Calculated properties

Crystal	Symmetry	Method	Result	experiment
beta-ThCl4	-	HSE06	calculated minimum direct energy gap 5.40 eV	-
As2TeSe2	#8	r²SCAN+D4	calculated minimum direct energy gap 1.53 eV	-
Li8Be3Ge4O15	#36	r²SCANh	calculated minimum direct energy gap 6.90 eV; theoretical density 4.25 g/cm3; energy relative to the most stable decomposition products 50 meV/atom	-
CsAlCl4	#88	r²SCAN+rVV10	calculated minimum direct energy gap 6.17 eV	-
Sr2GaSbO6	#14	PBE	calculated minimum direct energy gap 1.49 eV	-
CaLa2PtO6	#14	HSE06	calculated minimum direct energy gap 4.12 eV	-
AgGaTe2	#115	HSE06	calculated minimum direct energy gap 0.51 eV; theoretical density 5.82 g/cm3	AgGaTe2 (chalcopyrite, I-42d): band gap 1.32 eV (298 K, direct), density 6.05 g/cm³ (X-ray)
Cs2MoCl4	#123	HSE06	calculated minimum direct energy gap 3.18 eV; theoretical density 2.99 g/cm3	-
Tl3BS3	#15	HSE06	calculated minimum direct energy gap 2.30 eV	-
Sr2Hf2Ta2O11	#14	HSE06	calculated minimum direct energy gap 5.42 eV; calculated E_g^SOC 5.22 eV; energy relative to the most stable decomposition products 25 meV/atom	-
CsCl5	#139	HSE06	calculated minimum direct energy gap 3.21 eV	-
Sr2UN3Br	#14	HSE06	calculated minimum direct energy gap 2.52 eV	-